Simulation summary

crystal; symmetry; case; functional; remark; result
Ba2GaAsO; P21/m; -; r2SCAN+rVV10; may be too low, without LO-TO splitting; phonon cutoff frequency 530 cm⁻¹
melt-quenched amorphous ZnO–SnO₂–In₂O₃ (65.6 mol% ZnO, 25.1 mol% SnO₂, 9.3 mol% In₂O₃); -; -; r2SCAN with HSE06's shift; a learned potential made the glass; n at 633 nm 2.102
Ag₂CuPS₄(100) surface; I4̄; t_film = 5.5 Å; r²SCAN; -; surface electron affinity (EA) 3.53 eV
Hf₂Zn₃Zr; P4/mmm; in the unit cell of ZrTi₂Zn₃; optB86b-vdW; -; computed energy gap 0.00 eV
Ba₂SrTe₃; P3̄m1; -; r2SCAN+rVV10; -; B0 34 GPa
CuLa₃S₇Sn; P6₃; for T = 600 K; r²SCAN; -; "lattice thermal conductivity 0.99 W/mK; isotopically pure κph 1.0 W/mK; lattice thermal conductivity κL for 100 nm grains 0.80 W/mK; lattice thermal diffusivity 0.58 mm²/s; CV 1.72 MJ/(m³ K); heat-capacity-weighted anharmonic phonon linewidth as a percentage of frequency 5.1"
C12H10Li2O6; C2/c; -; r2SCAN+rVV10; -; specific heat at constant volume at 298 K 1.21 J/g·K
MgZnSnSe4; I-4; -; r2SCAN+rVV10 and r2SCAN; -; "Raman shift Δν̃ of the most intense peak 198 cm⁻¹; strongest Raman peak area as % of total spectral area 33; absolute Raman scattering efficiency of the strongest line 3500 ×10⁻⁹ per cm per sr; combined scattering efficiency of all Raman-active modes 11000 ×10⁻⁹ per cm per sr; average electronic dielectric constant 6.24"
Au₈In₂Sb; C2/m; -; r²SCAN; -; "imaginary part of the interband dielectric function at 0.5 eV 117; imaginary part of the interband dielectric function at 0.75 eV 73; imaginary part of the interband dielectric function at 1 eV 53; imaginary part of the interband dielectric function at 1.25 eV 43; imaginary part of the interband dielectric function at 1.5 eV 33; imaginary part of the interband dielectric function at 2 eV 20"
AlB₃N₄; Cm; +0.8% uniaxial strain parallel to [100]; HSE06+BSE; -; "binding energy of the first direct exciton 0.387 eV; photon energy of the first optically allowed exciton resonance 3.988 eV; index of refraction n at a wavelength of 589 nm accounting for electron-hole attraction 2.279"
Ag₂P₂S₁₁Ti₂; Pnma; -; r2SCAN+rVV10; -; "average QTAIM charge of Ag 0.51 e; average QTAIM charge of Ti 1.80 e; average QTAIM charge of P 1.57 e; average QTAIM charge of S -0.71 e"
BiO₈P₂Sc; P3̄m1; -; r²SCAN; -; splitting of the top two valence bands 0.09 eV
Mg₃Se₂Te; Cc; -; r2SCAN+rVV10; -; "effective mass of holes along c* 0.60 m₀; effective hole mass parallel to a 2.3 m₀; effective mass of holes in the b direction 9.7 m₀"
orthorhombic AgInSe₂; -; hole carriers; r2SCAN + spin-orbit coupling; The undoped crystal's own electrons and holes change the coefficient by 10 μV/K or more up to 10¹⁸ per cm³ at 600 K and up to 10¹⁹ at 900 K, and the second set's often at heavier doping and lower temperature too. Those values, of which some even have their sign reversed, hang on the gap, and on giving electrons and holes the same relaxation time. r2SCAN usually makes a gap too narrow. HSE06 gives these bands a gap of 0.99 eV; "900 K Seebeck coefficient when doped to 1e+18 carriers per cubic centimeter -190 μV/K; 900 K Seebeck coefficient when doped to 1e+19 carriers per cubic centimeter 345 μV/K; 900 K Seebeck coefficient when doped to 1e+20 carriers per cubic centimeter 290 μV/K; 900 K Seebeck coefficient when doped to 1e+21 carriers per cubic centimeter 132 μV/K"
Au₂In₃La₃; P6̄2m; -; r²SCAN; -; "volume-normalized absorption cross section of a small nanosphere in water (400–700 nm) 21 μm²/μm³; volume-normalized absorption cross section of a small nanosphere in water (700–1350 nm) 5.0 μm²/μm³"
BaV₂O₄(SeO₃)₂·H₂O; P2₁/c; -; r2SCAN shifted to the HSE06 gap; -; "computed blueshift of the absorption onset from the bandgap 0.13 eV; lowest photon energy with direct absorption coefficient α_dir ≥ 10 μm⁻¹ 3.76 eV; absorption coefficient at 589 nm from direct transitions 0.00 per μm; ideal solar conversion efficiency of a 0.5 micron thick PV cell without phonon-assisted absorption 7.9 %"
Ba4ZrO6; R-3c; -; r²SCAN; -; "pressure derivative of the band gap 19.8 meV/GPa; computed band-gap deformation potential dE_g/d ln V -1.64 eV; computed V(∂Eg^dir/∂V) -1.64 eV; bulk modulus 82.7 GPa"
In2Sc3N5; C2/m; -; HSE; -; softest optical mode frequency at q = 0 (negative if unstable) 131.6 cm⁻¹
PRuSb; Pmn2₁; -; r²SCAN; -; "elastic stiffness C44 140 GPa; elastic stiffness C55 73.6 GPa; elastic stiffness C66 127 GPa"
Al₃GaN₄; P4̄3m; -; r²SCAN; -; "EFG asymmetry (N) 0.00; magnitude of the N quadrupole coupling constant 0.896 MHz; highest zero-field quadrupole resonance frequency of the N nuclei 0.672 MHz"
TlAgO(SeO4); C2/c; -; r²SCAN; -; "avg. Bader vol. (Tl) 16.8 Å3; avg. Bader vol. (Ag) 19.3 Å3; avg. Bader vol. (Se) 8.4 Å3; avg. Bader vol. (O) 14.7 Å3"
TiPtZn; P-62m; -; r²SCAN; -; "bare plasma frequency ωpl 2.89 eV; root-mean-square Fermi velocity 3.04 ×10⁵ m/s; λ × ρ0 19.1 ×10⁻¹⁶ Ω m²; smallest principal plasma frequency 2.41 eV; highest plasma frequency ωp in any direction 3.66 eV; product of bulk resistivity and mean free path (ρ0λ) along the optimal axis 11.7 ×10⁻¹⁶ Ω m²"
Au₃PdSr₂; Pmm2; -; r²SCAN; -; "imaginary part of the interband dielectric function at 0.5 eV 26; imaginary part of the interband dielectric function at 0.75 eV 10; imaginary part of the interband dielectric function at 1 eV 7.2; imaginary part of the interband dielectric function at 1.25 eV 8.8; imaginary part of the interband dielectric function at 1.5 eV 12; imaginary part of the interband dielectric function at 2 eV 8.8"
MgSnGeO5; C2/c; -; r²SCAN; -; harmonic mean of the directional hole effective masses 2.274 m₀